Formula  Symmetry  Case  Theory  Site-averaged isomer shift δ_IS (rel. to Ru metal) [mm/s]
VRu6Si5  No. 65  99Ru Mössbauer spectrum  r²SCAN  -0.40